First-principles data

Y₃AuZn₂ (P3̄m1, No. 164) by PBEsol+U → cell volume 132.2 Å³, number of formula units Z 1
Ti₂Ge₂SbTe (Pmma, No. 51) by r2SCAN → cell volume 228.8 Å³, number of formula units Z 2